According to r²SCAN, Ga3O12Sc2Y3 garnet has a phonon contribution to the Helmholtz free energy (T = 50 K) of 67 meV per atom, a phonon contribution to the Helmholtz free energy (T = 100 K) of 66 meV per atom, a phonon contribution to the Helmholtz free energy (T = 200 K) of 58 meV per atom, a phonon contribution to the Helmholtz free energy (T = 298 K) of 43 meV per atom, a phonon contribution to the Helmholtz free energy (T = 600 K) of -39 meV per atom and a phonon contribution to the Helmholtz free energy (T = 1000 K) of -204 meV per atom. At the r²SCAN level, Cd2MgS3 (Imm2) shows a phonon contribution to the Helmholtz free energy (T = 50 K) of 36 meV per atom, a phonon contribution to the Helmholtz free energy (T = 100 K) of 32 meV per atom, a phonon contribution to the Helmholtz free energy (T = 200 K) of 13 meV per atom, a phonon contribution to the Helmholtz free energy (T = 298 K) of -16 meV per atom, a phonon contribution to the Helmholtz free energy (T = 600 K) of -146 meV per atom and a phonon contribution to the Helmholtz free energy (T = 1000 K) of -378 meV per atom. According to r²SCAN, CuO3Y (Pnma) has a phonon contribution to the Helmholtz free energy (T = 50 K) of 65 meV per atom, a phonon contribution to the Helmholtz free energy (T = 100 K) of 63 meV per atom, a phonon contribution to the Helmholtz free energy (T = 200 K) of 55 meV per atom, a phonon contribution to the Helmholtz free energy (T = 298 K) of 39 meV per atom, a phonon contribution to the Helmholtz free energy (T = 600 K) of -45 meV per atom and a phonon contribution to the Helmholtz free energy (T = 1000 K) of -213 meV per atom. At the r2SCAN+rVV10 level, ordered Mg0.25Hg0.75Se (P-43m) shows a phonon contribution to the Helmholtz free energy (T = 50 K) of 20 meV per atom, a phonon contribution to the Helmholtz free energy (T = 100 K) of 11 meV per atom, a phonon contribution to the Helmholtz free energy (T = 200 K) of -21 meV per atom, a phonon contribution to the Helmholtz free energy (T = 298 K) of -64 meV per atom, a phonon contribution to the Helmholtz free energy (T = 600 K) of -239 meV per atom and a phonon contribution to the Helmholtz free energy (T = 1000 K) of -532 meV per atom. According to r2SCAN+rVV10, GeSe4Sr2 (Ama2) has a phonon contribution to the Helmholtz free energy (T = 50 K) of 24 meV per atom, a phonon contribution to the Helmholtz free energy (T = 100 K) of 18 meV per atom, a phonon contribution to the Helmholtz free energy (T = 298 K) of -44 meV per atom, a phonon contribution to the Helmholtz free energy (T = 600 K) of -200 meV per atom and a phonon contribution to the Helmholtz free energy (T = 1000 K) of -466 meV per atom. According to r2SCAN+rVV10, ClH2HoO2 (P21/m) has a phonon contribution to the Helmholtz free energy (T = 50 K) of 138 meV per atom, a phonon contribution to the Helmholtz free energy (T = 100 K) of 136 meV per atom, a phonon contribution to the Helmholtz free energy (T = 200 K) of 128 meV per atom, a phonon contribution to the Helmholtz free energy (T = 298 K) of 112 meV per atom, a phonon contribution to the Helmholtz free energy (T = 600 K) of 34 meV per atom and a phonon contribution to the Helmholtz free energy (T = 1000 K) of -119 meV per atom. At the r2SCAN+rVV10 level, CuC2O2N2H10Cl2 (P-1) shows a phonon contribution to the Helmholtz free energy (T = 50 K) of 210 meV per atom, a phonon contribution to the Helmholtz free energy (T = 100 K) of 209 meV per atom, a phonon contribution to the Helmholtz free energy (T = 200 K) of 201 meV per atom, a phonon contribution to the Helmholtz free energy (T = 298 K) of 189 meV per atom, a phonon contribution to the Helmholtz free energy (T = 600 K) of 131 meV per atom and a phonon contribution to the Helmholtz free energy (T = 1000 K) of 17 meV per atom. According to r²SCAN, Al2AuCuSe4 (I-42m) has a phonon contribution to the Helmholtz free energy (T = 50 K) of 30 meV per atom, a phonon contribution to the Helmholtz free energy (T = 100 K) of 24 meV per atom, a phonon contribution to the Helmholtz free energy (T = 200 K) of 0.0 meV per atom, a phonon contribution to the Helmholtz free energy (T = 298 K) of -35 meV per atom, a phonon contribution to the Helmholtz free energy (T = 600 K) of -183 meV per atom and a phonon contribution to the Helmholtz free energy (T = 1000 K) of -439 meV per atom. According to r²SCAN, BrCsF4 (Immm) has a phonon contribution to the Helmholtz free energy (T = 50 K) of 36 meV per atom, a phonon contribution to the Helmholtz free energy (T = 100 K) of 30 meV per atom, a phonon contribution to the Helmholtz free energy (T = 200 K) of 7 meV per atom, a phonon contribution to the Helmholtz free energy (T = 298 K) of -26 meV per atom, a phonon contribution to the Helmholtz free energy (T = 600 K) of -168 meV per atom and a phonon contribution to the Helmholtz free energy (T = 1000 K) of -414 meV per atom. At the r2SCAN+rVV10 level, Br2CdCl2Cs2 (I4/mmm) shows a phonon contribution to the Helmholtz free energy (T = 50 K) of 16 meV per atom, a phonon contribution to the Helmholtz free energy (T = 100 K) of 7 meV per atom, a phonon contribution to the Helmholtz free energy (T = 200 K) of -26 meV per atom, a phonon contribution to the Helmholtz free energy (T = 298 K) of -70 meV per atom, a phonon contribution to the Helmholtz free energy (T = 600 K) of -251 meV per atom and a phonon contribution to the Helmholtz free energy (T = 1000 K) of -551 meV per atom. According to r²SCAN, Mn2P2S7 (C2) has a phonon contribution to the Helmholtz free energy (T = 50 K) of 47 meV per atom, a phonon contribution to the Helmholtz free energy (T = 100 K) of 44 meV per atom, a phonon contribution to the Helmholtz free energy (T = 200 K) of 28 meV per atom, a phonon contribution to the Helmholtz free energy (T = 298 K) of 4 meV per atom, a phonon contribution to the Helmholtz free energy (T = 600 K) of -111 meV per atom and a phonon contribution to the Helmholtz free energy (T = 1000 K) of -321 meV per atom. At the r²SCAN level, TaW (Fd-3m) shows a phonon contribution to the Helmholtz free energy (T = 50 K) of 27 meV per atom, a phonon contribution to the Helmholtz free energy (T = 100 K) of 24 meV per atom, a phonon contribution to the Helmholtz free energy (T = 200 K) of 4 meV per atom, a phonon contribution to the Helmholtz free energy (T = 298 K) of -26 meV per atom, a phonon contribution to the Helmholtz free energy (T = 600 K) of -164 meV per atom and a phonon contribution to the Helmholtz free energy (T = 1000 K) of -407 meV per atom. According to r²SCAN, AlFGeSr (P4/nmm) has a phonon contribution to the Helmholtz free energy (T = 50 K) of 36 meV per atom, a phonon contribution to the Helmholtz free energy (T = 100 K) of 33 meV per atom, a phonon contribution to the Helmholtz free energy (T = 200 K) of 17 meV per atom, a phonon contribution to the Helmholtz free energy (T = 298 K) of -10 meV per atom, a phonon contribution to the Helmholtz free energy (T = 600 K) of -133 meV per atom and a phonon contribution to the Helmholtz free energy (T = 1000 K) of -356 meV per atom. At the r2SCAN+rVV10 level, C4H4O4N2 (P21/c) shows a phonon contribution to the Helmholtz free energy (T = 50 K) of 180 meV per atom, a phonon contribution to the Helmholtz free energy (T = 100 K) of 178 meV per atom, a phonon contribution to the Helmholtz free energy (T = 200 K) of 170 meV per atom, a phonon contribution to the Helmholtz free energy (T = 298 K) of 158 meV per atom and a phonon contribution to the Helmholtz free energy (T = 600 K) of 99 meV per atom. At the r²SCAN level, CaO3Pt (Pnma) shows a phonon contribution to the Helmholtz free energy (T = 50 K) of 64 meV per atom, a phonon contribution to the Helmholtz free energy (T = 100 K) of 63 meV per atom, a phonon contribution to the Helmholtz free energy (T = 200 K) of 54 meV per atom, a phonon contribution to the Helmholtz free energy (T = 298 K) of 38 meV per atom, a phonon contribution to the Helmholtz free energy (T = 600 K) of -49 meV per atom and a phonon contribution to the Helmholtz free energy (T = 1000 K) of -221 meV per atom. At the r²SCAN level, Gd3Sb5O12 (I-43m) shows a phonon contribution to the Helmholtz free energy (T = 50 K) of 56 meV per atom, a phonon contribution to the Helmholtz free energy (T = 100 K) of 53 meV per atom, a phonon contribution to the Helmholtz free energy (T = 200 K) of 40 meV per atom, a phonon contribution to the Helmholtz free energy (T = 298 K) of 19 meV per atom, a phonon contribution to the Helmholtz free energy (T = 600 K) of -83 meV per atom and a phonon contribution to the Helmholtz free energy (T = 1000 K) of -276 meV per atom. At the r2SCAN+U level, Ag2F4Ni (Pbam) shows a phonon contribution to the Helmholtz free energy (T = 50 K) of 39 meV per atom, a phonon contribution to the Helmholtz free energy (T = 100 K) of 35 meV per atom, a phonon contribution to the Helmholtz free energy (T = 200 K) of 17 meV per atom, a phonon contribution to the Helmholtz free energy (T = 298 K) of -10 meV per atom, a phonon contribution to the Helmholtz free energy (T = 600 K) of -136 meV per atom and a phonon contribution to the Helmholtz free energy (T = 1000 K) of -361 meV per atom. According to r²SCAN, sillimanite (Al2O5Si) (Pnma) has a phonon contribution to the Helmholtz free energy (T = 50 K) of 98 meV per atom, a phonon contribution to the Helmholtz free energy (T = 100 K) of 97 meV per atom, a phonon contribution to the Helmholtz free energy (T = 200 K) of 93 meV per atom, a phonon contribution to the Helmholtz free energy (T = 298 K) of 83 meV per atom, a phonon contribution to the Helmholtz free energy (T = 600 K) of 24 meV per atom and a phonon contribution to the Helmholtz free energy (T = 1000 K) of -105 meV per atom. At the r²SCAN level, Ag2AlF5 (Immm) shows a phonon contribution to the Helmholtz free energy (T = 50 K) of 49 meV per atom, a phonon contribution to the Helmholtz free energy (T = 100 K) of 46 meV per atom, a phonon contribution to the Helmholtz free energy (T = 200 K) of 31 meV per atom, a phonon contribution to the Helmholtz free energy (T = 298 K) of 6 meV per atom, a phonon contribution to the Helmholtz free energy (T = 600 K) of -107 meV per atom and a phonon contribution to the Helmholtz free energy (T = 1000 K) of -315 meV per atom. At the r²SCAN level, O5Pd2Y2 (P42/m) shows a phonon contribution to the Helmholtz free energy (T = 50 K) of 61 meV per atom, a phonon contribution to the Helmholtz free energy (T = 100 K) of 59 meV per atom, a phonon contribution to the Helmholtz free energy (T = 200 K) of 49 meV per atom, a phonon contribution to the Helmholtz free energy (T = 298 K) of 32 meV per atom, a phonon contribution to the Helmholtz free energy (T = 600 K) of -59 meV per atom and a phonon contribution to the Helmholtz free energy (T = 1000 K) of -236 meV per atom. According to r2SCAN+U, CrGeMnO6 (P42nm) has a phonon contribution to the Helmholtz free energy (T = 50 K) of 81 meV per atom, a phonon contribution to the Helmholtz free energy (T = 100 K) of 81 meV per atom, a phonon contribution to the Helmholtz free energy (T = 200 K) of 76 meV per atom, a phonon contribution to the Helmholtz free energy (T = 298 K) of 65 meV per atom, a phonon contribution to the Helmholtz free energy (T = 600 K) of -1 meV per atom and a phonon contribution to the Helmholtz free energy (T = 1000 K) of -142 meV per atom. At the r2SCAN+U level, BaFeO8S2 (P-1) shows a phonon contribution to the Helmholtz free energy (T = 50 K) of 88 meV per atom, a phonon contribution to the Helmholtz free energy (T = 100 K) of 85 meV per atom, a phonon contribution to the Helmholtz free energy (T = 200 K) of 75 meV per atom, a phonon contribution to the Helmholtz free energy (T = 298 K) of 57 meV per atom, a phonon contribution to the Helmholtz free energy (T = 600 K) of -28 meV per atom and a phonon contribution to the Helmholtz free energy (T = 1000 K) of -192 meV per atom. At the r2SCAN+U level, Al4Cr2O9 (P-3c1) shows a phonon contribution to the Helmholtz free energy (T = 50 K) of 88 meV per atom, a phonon contribution to the Helmholtz free energy (T = 100 K) of 88 meV per atom, a phonon contribution to the Helmholtz free energy (T = 200 K) of 85 meV per atom, a phonon contribution to the Helmholtz free energy (T = 298 K) of 76 meV per atom, a phonon contribution to the Helmholtz free energy (T = 600 K) of 18 meV per atom and a phonon contribution to the Helmholtz free energy (T = 1000 K) of -112 meV per atom. At the r²SCAN level, Cs4Cu3F10 (C2) shows a phonon contribution to the Helmholtz free energy (T = 50 K) of 35 meV per atom, a phonon contribution to the Helmholtz free energy (T = 100 K) of 31 meV per atom, a phonon contribution to the Helmholtz free energy (T = 200 K) of 10 meV per atom, a phonon contribution to the Helmholtz free energy (T = 298 K) of -20 meV per atom, a phonon contribution to the Helmholtz free energy (T = 600 K) of -156 meV per atom and a phonon contribution to the Helmholtz free energy (T = 1000 K) of -394 meV per atom. According to r2SCAN+rVV10, GeInTe3 (P-31m) has a phonon contribution to the Helmholtz free energy (T = 50 K) of 20 meV per atom, a phonon contribution to the Helmholtz free energy (T = 100 K) of 12 meV per atom, a phonon contribution to the Helmholtz free energy (T = 200 K) of -17 meV per atom, a phonon contribution to the Helmholtz free energy (T = 298 K) of -57 meV per atom, a phonon contribution to the Helmholtz free energy (T = 600 K) of -226 meV per atom and a phonon contribution to the Helmholtz free energy (T = 1000 K) of -509 meV per atom. According to r²SCAN, Hf2N2Se (P63/mmc) has a phonon contribution to the Helmholtz free energy (T = 50 K) of 58 meV per atom, a phonon contribution to the Helmholtz free energy (T = 100 K) of 55 meV per atom, a phonon contribution to the Helmholtz free energy (T = 200 K) of 43 meV per atom, a phonon contribution to the Helmholtz free energy (T = 298 K) of 22 meV per atom, a phonon contribution to the Helmholtz free energy (T = 600 K) of -79 meV per atom and a phonon contribution to the Helmholtz free energy (T = 1000 K) of -269 meV per atom. At the r²SCAN level, AgCuS (Cmcm) shows a phonon contribution to the Helmholtz free energy (T = 50 K) of 27 meV per atom, a phonon contribution to the Helmholtz free energy (T = 100 K) of 19 meV per atom, a phonon contribution to the Helmholtz free energy (T = 200 K) of -7 meV per atom, a phonon contribution to the Helmholtz free energy (T = 298 K) of -45 meV per atom, a phonon contribution to the Helmholtz free energy (T = 600 K) of -203 meV per atom and a phonon contribution to the Helmholtz free energy (T = 1000 K) of -471 meV per atom. At the r²SCAN level, N3NaSi2 (Cmc21) shows a phonon contribution to the Helmholtz free energy (T = 50 K) of 100 meV per atom, a phonon contribution to the Helmholtz free energy (T = 100 K) of 99 meV per atom, a phonon contribution to the Helmholtz free energy (T = 200 K) of 95 meV per atom, a phonon contribution to the Helmholtz free energy (T = 298 K) of 86 meV per atom, a phonon contribution to the Helmholtz free energy (T = 600 K) of 27 meV per atom and a phonon contribution to the Helmholtz free energy (T = 1000 K) of -101 meV per atom. At the r2SCAN+U level, Ag3CrF6 (R-3c) shows a phonon contribution to the Helmholtz free energy (T = 50 K) of 39 meV per atom, a phonon contribution to the Helmholtz free energy (T = 100 K) of 34 meV per atom, a phonon contribution to the Helmholtz free energy (T = 200 K) of 13 meV per atom, a phonon contribution to the Helmholtz free energy (T = 298 K) of -17 meV per atom, a phonon contribution to the Helmholtz free energy (T = 600 K) of -150 meV per atom and a phonon contribution to the Helmholtz free energy (T = 1000 K) of -384 meV per atom. At the r²SCAN level, BiIrO6Sc (P-31c) shows a phonon contribution to the Helmholtz free energy (T = 50 K) of 62 meV per atom, a phonon contribution to the Helmholtz free energy (T = 100 K) of 59 meV per atom, a phonon contribution to the Helmholtz free energy (T = 200 K) of 48 meV per atom, a phonon contribution to the Helmholtz free energy (T = 298 K) of 30 meV per atom, a phonon contribution to the Helmholtz free energy (T = 600 K) of -64 meV per atom and a phonon contribution to the Helmholtz free energy (T = 1000 K) of -245 meV per atom. According to r²SCAN, Cu2Se3Ti (C2/m) has a phonon contribution to the Helmholtz free energy (T = 50 K) of 29 meV per atom, a phonon contribution to the Helmholtz free energy (T = 100 K) of 25 meV per atom, a phonon contribution to the Helmholtz free energy (T = 200 K) of 5 meV per atom, a phonon contribution to the Helmholtz free energy (T = 298 K) of -25 meV per atom, a phonon contribution to the Helmholtz free energy (T = 600 K) of -163 meV per atom and a phonon contribution to the Helmholtz free energy (T = 1000 K) of -405 meV per atom. At the r²SCAN level, Ge2Hf3 (P4/mbm) shows a phonon contribution to the Helmholtz free energy (T = 50 K) of 27 meV per atom, a phonon contribution to the Helmholtz free energy (T = 100 K) of 23 meV per atom, a phonon contribution to the Helmholtz free energy (T = 200 K) of 3 meV per atom, a phonon contribution to the Helmholtz free energy (T = 298 K) of -28 meV per atom, a phonon contribution to the Helmholtz free energy (T = 600 K) of -169 meV per atom and a phonon contribution to the Helmholtz free energy (T = 1000 K) of -414 meV per atom.